Simulation summary

Boltzmann equation in r2SCAN gives FeGa2Al (space group P-421m, no. 113) (temperature: 300) a mean lattice thermal conductivity in r2SCAN at 300 K of 6.12 W/(m K), a lattice thermal conductivity in its worst direction at 300 K by the Boltzmann equation in r2SCAN of 5.27 W/(m K), a ratio of the best direction's lattice thermal conductivity to the worst's at 300 K by the Boltzmann equation in r2SCAN of 1.24, a mean width of the phonons, as a share of their frequency, at 300 K by the Boltzmann equation in r2SCAN of 1.10 % and a share of the lattice thermal conductivity that is tunnelling between modes at 300 K by the Boltzmann equation in r2SCAN of 3.97 %. Boltzmann equation in r2SCAN gives Be3GePN5 (space group P1, no. 1) (temperature: 300) a mean lattice thermal conductivity in r2SCAN at 300 K of 67.1 W/(m K), a lattice thermal conductivity in its worst direction at 300 K by the Boltzmann equation in r2SCAN of 61.09 W/(m K), a ratio of the best direction's lattice thermal conductivity to the worst's at 300 K by the Boltzmann equation in r2SCAN of 1.18, a mean width of the phonons, as a share of their frequency, at 300 K by the Boltzmann equation in r2SCAN of 0.24 % and a share of the lattice thermal conductivity that is tunnelling between modes at 300 K by the Boltzmann equation in r2SCAN of 0.14 %.